* AgCuGa2O4 (P-6m2): DFT (r2SCAN) longitudinal e_max 0.01 C/m², largest longitudinal piezoelectric charge coefficient 0.1 pC/N, highest shear-mode piezoelectric charge coefficient 0.1 pC/N, magnitude of the hydrostatic piezoelectric coefficient d_h 0.0 pC/N, maximum longitudinal piezoelectric voltage coefficient g_33* 0.6 mV m/N, max. thickness-mode k² 0.0 %
* Ba2F2MnSe2 (No. 115): r²SCAN and HSE06 longitudinal e_max 0.10 C/m², largest longitudinal piezoelectric charge coefficient 1.4 pC/N, highest shear-mode piezoelectric charge coefficient 3.1 pC/N, magnitude of the hydrostatic piezoelectric coefficient d_h 0.0 pC/N, maximum longitudinal piezoelectric voltage coefficient g_33* 15.0 mV m/N, max. thickness-mode k² 0.1 %
* BaF4Zn (No. 36): DFT (r2SCAN) longitudinal e_max 0.68 C/m², largest longitudinal piezoelectric charge coefficient 12.5 pC/N, highest shear-mode piezoelectric charge coefficient 23.7 pC/N, magnitude of the hydrostatic piezoelectric coefficient d_h 7.6 pC/N, maximum longitudinal piezoelectric voltage coefficient g_33* 132 mV m/N, max. thickness-mode k² 5.9 %
* CdS (R3m): r²SCAN+rVV10 and r²SCAN longitudinal e_max 0.48 C/m², largest longitudinal piezoelectric charge coefficient 10.5 pC/N, highest shear-mode piezoelectric charge coefficient 16.2 pC/N, magnitude of the hydrostatic piezoelectric coefficient d_h 0.3 pC/N, maximum longitudinal piezoelectric voltage coefficient g_33* 119 mV m/N, max. thickness-mode k² 2.9 %
* Zr2FeNiSb2 (R3m): DFT (r2SCAN) longitudinal e_max 0.57 C/m², largest longitudinal piezoelectric charge coefficient 3.9 pC/N, highest shear-mode piezoelectric charge coefficient 7.1 pC/N, magnitude of the hydrostatic piezoelectric coefficient d_h 1.0 pC/N, maximum longitudinal piezoelectric voltage coefficient g_33* 15.2 mV m/N, max. thickness-mode k² 0.6 %
* Tl3VSe4 (I-43m): r²SCAN+rVV10 and r²SCAN longitudinal e_max 0.64 C/m², magnitude of the hydrostatic piezoelectric coefficient d_h 0.0 pC/N, maximum longitudinal piezoelectric voltage coefficient g_33* 261 mV m/N, max. thickness-mode k² 6.1 %, max. thickness-shear k² 25.1 %, largest effective transverse piezoelectric coefficient of a clamped film 0.98 C/m²
* Li3VO4·6H2O (No. 146): DFT (r2SCAN) longitudinal e_max 0.08 C/m², largest longitudinal piezoelectric charge coefficient 2.1 pC/N, highest shear-mode piezoelectric charge coefficient 3.4 pC/N, magnitude of the hydrostatic piezoelectric coefficient d_h 1.1 pC/N, maximum longitudinal piezoelectric voltage coefficient g_33* 39.4 mV m/N, max. thickness-mode k² 0.2 %
* ordered Cr2Se1.5S1.5 (No. 146): r²SCAN and PBEsol+U longitudinal e_max 0.09 C/m², largest longitudinal piezoelectric charge coefficient 1.0 pC/N, highest shear-mode piezoelectric charge coefficient 2.1 pC/N, magnitude of the hydrostatic piezoelectric coefficient d_h 0.2 pC/N, maximum longitudinal piezoelectric voltage coefficient g_33* 4.9 mV m/N, max. thickness-mode k² 0.0 %
* CaO6SrV2 (No. 26): PBEsol+U longitudinal e_max 1.25 C/m², largest longitudinal piezoelectric charge coefficient 4.7 pC/N, highest shear-mode piezoelectric charge coefficient 5.3 pC/N, magnitude of the hydrostatic piezoelectric coefficient d_h 3.4 pC/N, maximum longitudinal piezoelectric voltage coefficient g_33* 7.6 mV m/N, max. thickness-mode k² 0.8 %
* CdK2Sb2Sr (No. 26): r²SCAN+rVV10 and r²SCAN longitudinal e_max 0.50 C/m², largest longitudinal piezoelectric charge coefficient 17.1 pC/N, highest shear-mode piezoelectric charge coefficient 23.8 pC/N, magnitude of the hydrostatic piezoelectric coefficient d_h 1.7 pC/N, maximum longitudinal piezoelectric voltage coefficient g_33* 111 mV m/N, max. thickness-mode k² 3.9 %
* O4Se3Sm4 (No. 38): DFT (r2SCAN) longitudinal e_max 1.11 C/m², magnitude of the hydrostatic piezoelectric coefficient d_h 0.5 pC/N, maximum longitudinal piezoelectric voltage coefficient g_33* 188 mV m/N, max. thickness-mode k² 4.2 %, max. thickness-shear k² 41.6 %, largest effective transverse piezoelectric coefficient of a clamped film 2.78 C/m²
* AlPSe4 (No. 112): r²SCAN+rVV10 and r²SCAN longitudinal e_max 0.06 C/m², magnitude of the hydrostatic piezoelectric coefficient d_h 0.0 pC/N, max. thickness-mode k² 0.2 %, max. thickness-shear k² 1.0 %, largest effective transverse piezoelectric coefficient of a clamped film 0.12 C/m², (e_31,f²/ε)_max 0.25 GPa
* SnO (Pca21): r²SCAN+rVV10 and r²SCAN longitudinal e_max 0.89 C/m², largest longitudinal piezoelectric charge coefficient 22.0 pC/N, highest shear-mode piezoelectric charge coefficient 29.2 pC/N, magnitude of the hydrostatic piezoelectric coefficient d_h 9.8 pC/N, maximum longitudinal piezoelectric voltage coefficient g_33* 162 mV m/N, max. thickness-mode k² 12.2 %
* 51R-CSi (No. 160): DFT (r2SCAN) longitudinal e_max 0.05 C/m², largest longitudinal piezoelectric charge coefficient 0.1 pC/N, highest shear-mode piezoelectric charge coefficient 0.1 pC/N, magnitude of the hydrostatic piezoelectric coefficient d_h 0.0 pC/N, maximum longitudinal piezoelectric voltage coefficient g_33* 1.0 mV m/N, max. thickness-mode k² 0.0 %
* CuSi2P3 (Cc): DFT (r2SCAN) longitudinal e_max 0.32 C/m², largest longitudinal piezoelectric charge coefficient 1.8 pC/N, highest shear-mode piezoelectric charge coefficient 2.6 pC/N, magnitude of the hydrostatic piezoelectric coefficient d_h 0.7 pC/N, maximum longitudinal piezoelectric voltage coefficient g_33* 13.7 mV m/N, max. thickness-mode k² 0.4 %
* TaIrGe (F-43m): DFT (r2SCAN) longitudinal e_max 0.01 C/m², largest longitudinal piezoelectric charge coefficient 0.0 pC/N, highest shear-mode piezoelectric charge coefficient 0.1 pC/N, magnitude of the hydrostatic piezoelectric coefficient d_h 0.0 pC/N, maximum longitudinal piezoelectric voltage coefficient g_33* 0.2 mV m/N, max. thickness-mode k² 0.0 %